Calculated properties

Compound; Symmetry; System; Theory; Remark; Result
La3Pt2Ga3; P-62m; -; r2SCAN meta-GGA; -; calculated band gap with spin-orbit coupling 0.00 eV
WCo2Ni; P4/mmm, No. 123; on the lattice of TiCo2Ni; r2SCAN meta-GGA; -; "mean distance to the nearest neighbour 2.504 Å; mean distance from the W site to its 12 nearest neighbours 2.539 Å"
SrAgAl2Si; Imm2; (010) surface, 6.6 Å film; HSE06 hybrid DFT; doubtful: it includes the strain energy of another functional's geometry; surface energy 0.93 J/m2
KGaSe2; I-42d, No. 122; -; TASK; -; electron effective mass 0.70 m_e
Ta4Co2N; Fd-3m, No. 227; -; r2SCAN meta-GGA; -; "mean on site force constant (Ta) 249 N/m; mean on site force constant (Co) 138 N/m; mean on site force constant (N) 257 N/m"
Ba3Pd6Sb2As; P-3m1, No. 164; -; r2SCAN+rVV10; -; "interband ε2 (0.5 eV) 23; interband ε2 (0.75 eV) 18; interband ε2 (1 eV) 18; interband ε2 (1.25 eV) 15; interband ε2 (1.5 eV) 13; interband ε2 (2 eV) 12"
BaCo2(PO4)2; R-3, No. 148; at 600 K; r2SCAN+U; -; "median free path (heat carriers) 6.0 nm; median speed (heat carriers) 2.7 km/s; median lifetime (heat carriers) 2.6 ps"
CaZn2Ga3; P6/mmm, No. 191; -; r2SCAN meta-GGA; -; "mean Bader basin volume (Ca) 15.1 Å³; mean Bader basin volume (Zn) 16.9 Å³; mean Bader basin volume (Ga) 21.0 Å³"
HfTa4Ru5; P4/mmm; -; r2SCAN meta-GGA; -; "states at the Fermi level per eV per atom of its element (Hf 5d) 0.36; states at the Fermi level per eV per atom of its element (Ta 5d) 0.79; states at the Fermi level per eV per atom of its element (Ru 4d) 0.49"
Ba3RhO6; C2/m; -; r2SCAN meta-GGA; not the ground state; volume 16.7 Å³/atom
Ca8AgZn2; C2/m, No. 12; -; r2SCAN meta-GGA; -; "elastic constant (C44) 16.0 GPa; elastic constant (C55) 7.9 GPa; elastic constant (C66) 14.3 GPa; elastic constant (C15) -2.9 GPa; elastic constant (C25) 0.2 GPa; elastic constant (C35) -1.4 GPa"
Ba3HfV2O9; C2; -; r2SCAN+U; -; "electrons per atom (filled shells, Ba 5p) 5.9; band centre from the valence band top (filled shells, Ba 5p) -11.31 eV; electrons per atom (filled shells, Hf 5d) 1.9; band centre from the valence band top (filled shells, Hf 5d) -4.06 eV; electrons per atom (filled shells, V 3d) 3.0; band centre from the valence band top (filled shells, V 3d) -3.39 eV"
Ca2MnSbO6; P21/m; -; r2SCAN+U shifted to the HSE06 gap; -; "refractive index at long wavelengths 2.03; electronic permittivity 4.12; refractive index at 589 nm 2.12; birefringence at long wavelengths 0.173; birefringence at 589 nm 0.254; onset of direct absorption at 1 per μm 2.61 eV"
K2TiF5; Pnma, No. 62; -; r2SCAN+U; -; "rms displacement along one axis at 298 K (K) 0.137 Å; rms displacement along one axis at 298 K (Ti) 0.094 Å; rms displacement along one axis at 298 K (F) 0.139 Å"
CoNi2V2O8; Cmce; -; PBE+U; -; "lattice constant a 6.040 Å; lattice constant b 11.55 Å; lattice constant c 8.378 Å"
Pd8Au2Sn; C2/m, No. 12; -; r2SCAN meta-GGA; -; "elastic constant (C44) 67.5 GPa; elastic constant (C55) 29.2 GPa; elastic constant (C66) 65.4 GPa; elastic constant (C15) -18.2 GPa; elastic constant (C25) -4.7 GPa; elastic constant (C35) 21.4 GPa"